First-principles data

HSE06 gives LiTl(CN)<sub>4</sub> (No. 215) a theoretical direct band gap of 6.14 eV, a crystal density of 2.11 g/cm^3 and a ΔE vs. competing phases of 746 meV/atom.
HSE06 predicts that Ba<sub>2</sub>Ir<sub>3</sub>O<sub>8</sub> (No. 12) has a theoretical direct band gap of 1.39 eV.
HSE06 predicts that NaTbSi2O6 (P21/c) (remark: 4f levels left out) has a theoretical direct band gap of 6.53 eV.
r2SCAN gives ZnGa<sub>2</sub>TiO<sub>6</sub> (No. 1) a theoretical direct band gap of 2.90 eV.
r²SCAN+U predicts that Sc<sub>2</sub>VO<sub>5</sub> (No. 33) has a theoretical direct band gap of 1.12 eV.
HSE06 gives CsCeHgBr6 (P312) a theoretical direct band gap of 3.15 eV.
GW (G0W0 from r²SCAN) predicts that I-Cu<sub>2</sub>WSe<sub>4</sub> has a theoretical direct band gap of 2.13 eV, a quasiparticle residue at the bottom of the conduction band of 0.74, a theoretical energy gap including spin-orbit interaction of 1.94 eV and a theoretical minimum vertical band gap in the presence of SOC of 2.10 eV.
HSE06 gives CaHfO<sub>3</sub> (No. 140) a theoretical direct band gap of 5.82 eV, a theoretical energy gap including spin-orbit interaction of 5.69 eV and a theoretical minimum vertical band gap in the presence of SOC of 5.69 eV.
r²SCAN+rVV10 predicts that RaSn<sub>3</sub>Br<sub>8</sub> (No. 166) has a theoretical direct band gap of 2.45 eV and a theoretical energy gap including spin-orbit interaction of 2.09 eV.
HSE06 predicts that Te (No. 186) has a theoretical direct band gap of 0.37 eV, a theoretical energy gap including spin-orbit interaction of 0.19 eV and a theoretical minimum vertical band gap in the presence of SOC of 0.21 eV. As measured, Te (hexagonal) has a band gap of 0.32 eV (300 K, direct). As measured, Te (hexagonal, P3121) has a band gap of 0.34 eV.
HSE06 gives Ba<sub>2</sub>Sn<sub>3</sub>S<sub>8</sub> (No. 12) a theoretical direct band gap of 2.15 eV, a theoretical energy gap including spin-orbit interaction of 1.95 eV and a theoretical minimum vertical band gap in the presence of SOC of 2.15 eV.
HSE06 gives Tl<sub>2</sub>ZrBr<sub>6</sub> (No. 148) a theoretical direct band gap of 3.61 eV, a theoretical energy gap including spin-orbit interaction of 3.48 eV and a theoretical minimum vertical band gap in the presence of SOC of 3.54 eV.